First-principles data

r²SCAN gives Fe3CoPd4 [C2/m] a Co-site Vzz of -3.52 ×10²¹ V/m², a η of the EFG at Co of 0.64, a magnitude of e²qQ/h at the Co site of 35.8 MHz and a highest-frequency Co NQR line of 7.33 MHz.
AM05 predicts that ordered Cs₀.₅Rb₀.₅KZnO₂ [Amm2] has a ⟨ε∞⟩ of 2.949 and a n_avg (long-wavelength limit, mean over directions) of 1.717.
r²SCAN predicts that Ba3Mg2Ga2 [Pbcm] has a μ_0M_s of 0.001 T and a spin polarization at the Fermi level of 89 %.
r²SCAN predicts that Mg₂Rh₃Ga₅ [C2/c] has an average atomic basin volume of magnesium from Bader analysis of 6.2 Å3, an average atomic basin volume of rhodium from Bader analysis of 21.6 Å3 and an average atomic basin volume of gallium from Bader analysis of 16.2 Å3.
PET-MAD-S 1.6 (machine-learned potential) gives Ti₃W₃Au₂ [R32] a minimum optical phonon frequency ω_min at the Γ point (imaginary modes negative) of 83.32 cm-1.
r²SCAN+U gives NiCoGaO₄ [P4₁22] (at 300 K) a cubic anharmonic force as a percentage of the harmonic force at classical thermal displacements of 15, a four-phonon scattering as a percentage of all scattering of heat-carrying phonons of 2 and a 100 × κC/(κP + κC) of 1.
GGA-PBEsol predicts that Al6P5As [P-4m2] (on the lattice of Ga6P5As) has a theoretical lowest direct band-gap energy E_dir of 1.340 eV.
r²SCAN+rVV10 predicts that C₁₃H₁₀O₄S₂ [P2₁/m] has a S 3p electron count per atom (filled states) of 2.7 and a centroid of the occupied S 3p PDOS (E_VBM = 0) of -4.92 eV.